r²SCAN+rVV10 gives FrRb₂Au₃Sb₂ (R3̄m, no. 166) an E_above_hull of 0.0 meV per atom, a crystal density of 7.61 g/cm^3 and an E_form (SOC) of -0.515 eV atom⁻¹.
DFT-r2SCAN predicts that Au5Zn2 (Ibam) has a bare conduction-electron plasma energy E_p of 6.03 eV, a smallest principal value of unscreened ħω_p of 5.31 eV, a plasmonic FOM (−Re ε/Im ε) at 633 nm of 1.2, a solar absorptivity of the opaque material of 24 %, a T_vis of a 10 nm film of 29 % and a spectral width of the hyperbolic regime of 0.00 eV.
LC-ωPBE predicts that kesterite Cu₂ZnSnS₄ (on the r2SCAN structure) has a theoretical VBM–CBM gap of 6.05 eV.
DFT-HSE06 gives PtTeI₂ (P2₁/m, no. 11) a theoretical direct band gap of 0.93 eV and a theoretical band gap including spin-orbit coupling of 0.00 eV.
r²SCAN+U shifted to the HSE06 gap gives Fr₂LiMnO₄ (Cmc2₁, no. 36) a static refractive index n(0) of 1.85, an ε_inf of 3.41, a RI at 589 nm of 1.89, a zero-frequency electronic birefringence Δn(0) of 0.036, a Δn at 589 nm of 0.043 and an Abbe number of 25.
HSE06+BSE gives MgSO₄ (Pmn2₁, no. 31) a binding energy E_b of the lowest-energy direct exciton of 1.480 eV and a refractive index at 589 nm including excitonic effects of 1.656. In experiments on MgSO4 (phase not stated), the refractive index is 1.58 (powder, filler pigment).
r²SCAN+rVV10 with HSE06 band edges gives an interstitial hydrogen atom in K₃NbSe₄ (Pnma, no. 62) (in the growth that favours it most) a formation energy for E_F in the middle of the band gap of 1.78 eV.
DFT-r2SCAN gives Cs₂YF₅ (P4/mmm, no. 123) an average volume per atom of 25.2 Å3/atom.